Calculations on MgVCrO4 (space group C2/c, #15) with r²SCAN yield a magnetic moment of 0.00 μB/formula unit.
With r²SCAN, we obtain for Sc6GeS3 (space group C2/m) a magnetic moment of 0.00 μB/formula unit.
Calculations on Al6Ge5 (space group R-3c, #167) with r²SCANh yield a magnetic moment of 0.00 μB/formula unit.
Calculations on cupric sulfide (space group R3m, #160) with GGA-PBE yield a magnetic moment of 0.00 μB/formula unit.
Calculations on IrMn (space group P4/mmm, #123) with BLYP (remark: other calculations of this phase find no net moment) yield a magnetic moment of 1.04 μB/formula unit.
With r²SCAN, we obtain for ternary skutterudite Ge3Ir2Se3 (space group R-3, #148) a magnetic moment of 0.00 μB/formula unit.
Calculations on argentous oxide (space group P42/mnm, #136) with r²SCAN yield a magnetic moment of 0.00 μB/formula unit.
Calculations on Mn2CrTaO6 (space group R32, #155) with r²SCAN+U yield a magnetic moment of 0.00 μB/formula unit.
Calculations on Ni20B6Sn3 (space group Fm-3m, #225) with GGA-PBE yield a magnetic moment of 0.00 μB/formula unit.
With r²SCAN+rVV10, we obtain for Na2Lu6Pd5Ag2 (space group I4/mmm, #139) a magnetic moment of 0.00 μB/formula unit.
Calculations on Fe3Co2Mn (space group P-3m1, #164) with revTPSS yield a magnetic moment of 14.15 μB/formula unit.
Calculations on Fe3Pt12Al (space group P4/mmm, #123) with OFR2 (remark: not the ground state) yield a magnetic moment of 12.95 μB/formula unit.